Calculated properties

Within r2SCAN, intermetallic Co$_{4}$Ir (space group I4/m) is found to have a magnetic moment of 1.73 μB per atom. Within PBEsol, intermetallic FeCo$_{3}$Pd (space group P1) (Cm order) is found to have a magnetic moment of 1.58 μB per atom.